First-principles data

At the r²SCAN with HSE06's shift level, a-Te₈₄As₈Se₈ shows a refractive index at 1550 nm of 4.889.
At the r²SCAN with HSE06's shift level, a-Te₅₁Ge₃₀Si₁₁S₈ (remark: a learned potential made the glass) shows a refractive index at 1550 nm of 3.835.
According to r²SCAN with HSE06's shift, a-Se₇₆Si₁₅Sn₉ (remark: a learned potential made the glass) has a refractive index at 1550 nm of 2.489.